DFT results

Crystal	Space group	Method	U-site μ_spin magnitude (incl. SOC) [μB]
UI4Br	P-1	r2SCAN+rVV10	1.20